DFT results

NeSi3O6 (#166); DFT (r2SCAN); cell volume V (hexagonal axes, Z = 6) 912.6 Å³
YSc3Ga3N7 (I4mm); MACE-MPA-0 (machine-learned potential); cell volume V 321.1 Å³; number of formula units Z 2; volume per atom 11.47 Å³
Ag2CdSiTe4 (#82); r²SCAN+rVV10; cell volume V (16 atoms) 496.3 Å³
SnSi2 (#225); DFT (r2SCAN); cell volume V 277.6 Å³; number of formula units Z 4
cubic SrNbO3; DFT (r2SCAN); cell volume V (Z = 1) 65.88 Å³
Sr2SF2 (#164); DFT (r2SCAN); cell volume V 103.4 Å³; number of formula units Z 1
MoPt2-type VPt2 (#71); hybrid DFT (HSE06); cell volume V 85.38 Å³; number of formula units Z 2
pyrite-type GeN2 (#205); DFT (r2SCAN); cell volume V (Z = 4) 102.4 Å³; volume per atom 8.530 Å³
AuIn4P2 (#12); SevenNet-0 (machine-learned potential); cell volume V (Z = 2) 343.2 Å³
BeHg3Te4 (#121); TPSSh; cell volume V (Z = 2) 511.5 Å³; volume per atom 31.97 Å³
Ni3RhSi4 (#6); DFT (r2SCAN); cell volume V 99.60 Å³; number of formula units Z 1; volume per atom 12.45 Å³
LiLaTe2 (#166); WC; cell volume V (hexagonal axes) 364.7 Å³; number of atoms in the cell 12
MnPtCu (Pmm2); DFT (r2SCAN); cell volume V 328.3 Å³; number of atoms in the cell 24
HgZn2S3 (#186); DFT (LDA); cell volume V 246.5 Å³; number of formula units Z 2; volume per atom 20.54 Å³
VCoGe (Pnma); vdW-DF3-opt1; cell volume V 149.5 Å³; number of atoms in the cell 12; volume per atom 12.46 Å³
A15 V3Pd (Pm-3n); DFT (r2SCAN); cell volume V (Z = 2) 110.6 Å³; volume per atom 13.82 Å³
stannite Ag2CdSnS4; hybrid DFT (HSE06); cell volume V (Z = 2) 396.9 Å³
PbSiC2 (#115); MACE-MPA-0 (machine-learned potential); cell volume V 57.82 Å³; number of formula units Z 1
Ba2AlTaO6 (barium aluminum tantalate) (#123); r²SCAN+D3(BJ)-ATM; cell volume V (Z = 1) 127.8 Å³
Na2Hg2TeSe (#12); r²SCAN+rVV10; cell volume V 699.0 Å³; number of atoms in the cell 24
Ba2Fe2O5 (dibarium ferrite) (#15); r²SCAN+rVV10; cell volume V 511.9 Å³; number of atoms in the cell 36
omega-elemental tantalum (#191); DFT (LDA); cell volume V (3 atoms) 52.88 Å³
CoMn (P4/mmm); DFT-PBEsol; cell volume V 20.48 Å³; number of atoms in the cell 2
MgZnO2 (P4/nmm); MACE-MPA-0 (machine-learned potential); cell volume V (8 atoms) 79.58 Å³